DFT-r2SCAN predicts that K3LiCuSiAs3 (P21/m) has a computed Kane energy of the transition across the least direct gap of 0.00 eV.
r2SCAN+D4 gives CdSb4Te7 (P-3m1) a computed Kane energy of the transition across the least direct gap of 0.59 eV.
DFT-r2SCAN gives LuZn3P3 (P63/mmc) (gap: HSE06, wavelength: 589, thickness: 500) a computed Kane energy of the transition across the least direct gap of 0.01 eV.